Computed values

Calculations on Ga$_{3}$SiY$_{2}$ [Pmm2] with DFT-r2SCAN yield a ρ(300 K) of 34.0 micro-ohm cm.

Calculations on Au$_{2}$Ga$_{2}$HfSr [P$\bar{6}$m2] with DFT-r2SCAN yield a ρ(300 K) of 21.6 micro-ohm cm.

With DFT-PBEsol, we obtain for Ca$_{2}$LiPd$_{2}$ [Immm] a ρ(300 K) of 6.4 micro-ohm cm.

With DFT-r2SCAN, we obtain for TaTiW [Imma] (at the lattice parameters of ZrTiW) a ρ(300 K) of 56.2 micro-ohm cm.

With DFT-PBEsol, we obtain for ordered Ta$_{0.5}$Nb$_{0.5}$N [P31m] a ρ(300 K) of 18.1 micro-ohm cm.